BaCo₂C₂ in I4/mmm, tetragonal was studied in r2SCAN meta-GGA, where its volume of the conventional unit cell equals 133.1 Å³, its number of formula units Z equals 2 and its volume per atom equals 13.31 Å³. Ba₃PtIn₃ in C2/m, monoclinic was studied in r2SCAN meta-GGA, where its volume of the conventional unit cell (Z = 4) equals 981.7 Å³. La7Co2Bi3 in Cmmm was studied in r2SCAN+rVV10, where its volume of the conventional unit cell (24 atoms) equals 718.8 Å³ and its volume per atom equals 29.95 Å³. Within DFT-LDA, YAgTe2 in P2/m is found to have a volume of the conventional unit cell of 232.7 Å³, a number of atoms in the cell of 8 and a volume per atom of 29.09 Å³. Zr₃WN₆ in Cmc2₁, orthorhombic was studied in PET-OMAD-S (machine-learned potential), where its volume of the conventional unit cell (40 atoms) equals 488.2 Å³ and its volume per atom equals 12.20 Å³. Ga₂AlP₂As in P-3m1, trigonal was studied in HSE06 hybrid DFT, where its volume of the conventional unit cell (Z = 1) equals 103.3 Å³. Within SevenNet-0 (machine-learned potential), V₃Cr₂ in I4/mmm, tetragonal is found to have a volume of the conventional unit cell (10 atoms) of 124.9 Å³. Within DFT (PBEsol), Ca₂MgPt₄Ge₃ in P-4m2, tetragonal is found to have a volume of the conventional unit cell of 185.9 Å³ and a number of formula units Z of 1. Within DFT (PBEsol), wurtzite AlAs in P63mc is found to have a volume of the conventional unit cell of 91.35 Å³ and a number of formula units Z of 2. Mg2SiO4 in Cmmm was studied in r2SCAN meta-GGA, where its volume of the conventional unit cell (14 atoms) equals 136.5 Å³ and its volume per atom equals 9.750 Å³. K₂NaGaI₄ in P2/m, monoclinic was studied in vdW-DF3-opt1, where its volume of the conventional unit cell equals 301.7 Å³ and its number of formula units Z equals 1. Within HSE06 hybrid DFT, Pt₃Sn₄ in C2/m, monoclinic is found to have a volume of the conventional unit cell of 288.6 Å³, a number of formula units Z of 2 and a volume per atom of 20.61 Å³.